{"compound": "InGaAl2O6", "space_group": "#15", "method": "DFT-r2SCAN", "net magnetic moment per formula unit [μB]": 0.00}
{"compound": "PdAl35N36", "space_group": "#156", "method": "DFT-r2SCAN", "total spin moment [μB/formula unit]": 0.00}
{"compound": "AuCr4S8", "space_group": "F-43m", "method": "DFT-r2SCAN", "net magnetic moment per formula unit [μB]": 9.60}
{"compound": "Ba2SiTe2S2", "space_group": "#2", "method": "r2SCAN+rVV10", "net magnetic moment [μB per formula unit]": 0.00}
{"compound": "CaFe2Si2", "space_group": "#139", "method": "PBEsol+SOC", "remark": "other calculations of this phase find no net moment", "net moment per formula unit [μB]": 1.36}
{"compound": "InAlO2", "space_group": "#122", "method": "DFT-HSE06", "total magnetic moment [μB per formula unit]": 0.00}
{"compound": "PbSc2S4", "space_group": "#62", "method": "DFT-r2SCAN", "total magnetic moment per formula unit [μB]": 0.00}
{"compound": "CsCl-type LaTl", "space_group": "#221", "method": "r2SCAN+rVV10", "magnetic moment [μB per formula unit]": 0.00}
{"compound": "KNO2", "space_group": "#44", "method": "DFT-r2SCAN", "magnetic moment [μB per formula unit]": 0.00}
{"compound": "TiPd3Zn2", "space_group": "#123", "method": "DFT-r2SCAN", "magnetic moment per formula unit [μB]": 0.77}
{"compound": "LaMn4Al8", "space_group": "I4/mmm", "method": "DFT-r2SCAN", "remark": "other calculations of this phase find no net moment", "magnetic moment per formula unit [μB]": 10.78}
{"compound": "SbO(AsO4)", "space_group": "#19", "method": "DFT-r2SCAN", "magnetic moment [μB per formula unit]": 0.00}
{"compound": "K2In2GeSe6", "space_group": "#9", "method": "r2SCAN+rVV10", "total spin moment [μB per formula unit]": 0.00}
{"compound": "Li3NbO4", "space_group": "Pmn21", "method": "DFT-HSE06", "magnetic moment [μB per formula unit]": 0.00}
{"compound": "U3Co2Si7", "space_group": "Cmmm", "method": "DFT-r2SCAN", "magnetic moment [μB per formula unit]": 0.00}
{"compound": "Hf5Be2C4", "space_group": "P63/mmc", "method": "DFT-r2SCAN", "total spin moment [μB/formula unit]": 0.00}
{"compound": "CrPSiO", "space_group": "#26", "method": "vdW-DF2", "remark": "not the ground state", "total magnetic moment per formula unit [μB]": 4.03}
{"compound": "CeCuOSe", "space_group": "#129", "method": "DFT-HSE06", "magnetic moment per formula unit [μB]": 1.0}
{"compound": "Th5Ir2Pt2Cd", "space_group": "P2/m", "method": "DFT-r2SCAN", "total magnetic moment per formula unit [μB]": 0.00}
{"compound": "V2Pd8Sb", "space_group": "#12", "method": "DFT-r2SCAN", "net moment per formula unit [μB]": 0.00}
{"compound": "AgCu2MnSe4", "space_group": "#39", "method": "DFT-r2SCAN", "remark": "another spin order may be lower", "total spin moment [μB per formula unit]": 2.31}
{"compound": "Ca2Pt", "space_group": "#227", "method": "r2SCAN+rVV10", "total spin moment per formula unit [μB]": 0.00}
{"compound": "HfInBiSe", "space_group": "#8", "method": "r2SCAN+rVV10", "magnetic moment [μB per formula unit]": 0.06}
{"compound": "Mn2AlSi", "space_group": "#139", "method": "HISS", "remark": "other calculations of this phase find no net moment", "net magnetic moment [μB/formula unit]": 6.39}